Computed values

| Formula | Symmetry | Functional | Unit cell volume (hexagonal axes) [Å³] | Number of atoms in the cell |
|---|---|---|---|---|
| Al7PN2Sb4 | R3m | PET-OMAD-S (machine-learned potential) | 914.0 | 42 |